Computed values

- InAl4N4As (space group I-4): DFT-PBEsol cell volume (20 atoms) 265.3 Å³
- Ga6O (space group R-3m): DFT (r2SCAN) cell volume (hexagonal axes, Z = 6) 859.9 Å³
- Co2NiSi2 (space group Pmma): DFT (r2SCAN) cell volume (Z = 2) 112.9 Å³
- TaNb3C4 (space group Imm2): DFT-PBEsol cell volume 181.4 Å³, number of atoms in the cell 16
- CsBaIF2 (space group I4mm): DFT (r2SCAN) cell volume (10 atoms) 314.6 Å³
- delta-AuSn: hybrid DFT (HSE06) cell volume 92.05 Å³, number of formula units Z 2
- magnesium difluoride (space group P2/m): r²SCAN+rVV10 cell volume 267.6 Å³, number of formula units Z 8
- Cs2InRhTe2Se2 (space group R-3m): r²SCAN+rVV10 cell volume (hexagonal axes, 24 atoms) 728.4 Å³
- MnFe2Ge2 (space group Pmma): DFT (r2SCAN) cell volume (10 atoms) 140.8 Å³
- In4N2PAs (space group I-42m): HISS cell volume (Z = 2) 323.0 Å³, volume per atom 20.19 Å³
- tetragonal Mn3Ge (space group I4/mmm): r²SCAN+rVV10 (remark: not the ground state; doubtful) cell volume (Z = 2) 110.7 Å³
- fluorite CdF2 (space group Fm-3m): DFT-PBE cell volume 165.4 Å³, number of atoms in the cell 12
- ordered Ta0.5Nb0.5N (space group P-6m2): PET-OMAD-S (machine-learned potential) cell volume (4 atoms) 42.63 Å³
- AuAg2Sn (space group P-6m2): vdW-DF-cx cell volume (Z = 1) 75.67 Å³, volume per atom 18.92 Å³
- CsMg4As3 (space group P4/mmm): r²SCAN+rVV10 cell volume (Z = 1) 212.5 Å³
- Ga3Al2P4As (space group R3m): DFT-PBEsol cell volume (hexagonal axes, 30 atoms) 622.1 Å³, volume per atom 20.74 Å³
- HfZrC2 (space group P4/mmm): PET-OMAD-S (machine-learned potential) cell volume 49.94 Å³, number of formula units Z 1
- In5Se (space group C2/m): r²SCAN+rVV10 cell volume (Z = 2) 322.1 Å³
- Cs3CePm3S8 (space group R-3m): r²SCAN+rVV10 cell volume (hexagonal axes) 1444 Å³, number of formula units Z 3, volume per atom 32.10 Å³
- sodium trihydrogen selenite (space group P2_1/c): HSE06+D3 cell volume 277.2 Å³, number of atoms in the cell 24
- Sc5GeSe5 (space group C2/m): hybrid DFT (HSE06) cell volume (22 atoms) 483.2 Å³
- Sr3ZrAl2O9 (space group P-3m1): MS-B86bl cell volume (15 atoms) 184.6 Å³
- BaSr3S4 (space group Pm-3m): PBE+D3 (remark: doubtful) cell volume 227.5 Å³, number of formula units Z 1
- Pb3HgS4 (space group Pmm2): DFT (r2SCAN) cell volume (Z = 1) 207.7 Å³
- hexagonal La2O3 (space group P-3m1): rev-vdW-DF2 cell volume 81.45 Å³, number of atoms in the cell 5, volume per atom 16.29 Å³
- Li2VOF4 (space group Cmcm): r²SCAN+U cell volume 357.1 Å³, number of atoms in the cell 32
- CaMg9V5O15 (space group Cm): r²SCAN+U cell volume (Z = 2) 591.0 Å³
- zinc-blende CdS (space group F-43m): DFT-PBEsol cell volume 198.8 Å³, number of formula units Z 4, volume per atom 24.86 Å³
- Ba9Cd4Sb8Te (space group Imm2): r²SCAN+rVV10 cell volume (Z = 2) 1695 Å³
- Mg2N (space group R-3m): rev-vdW-DF2 cell volume (hexagonal axes, Z = 3) 144.0 Å³
- TiIrRh2 (space group P4/mmm): DFT-PBEsol cell volume 55.37 Å³, number of formula units Z 1
- C3H3BrN2O3 (space group P21/m): r²SCAN+rVV10 cell volume (Z = 2) 274.0 Å³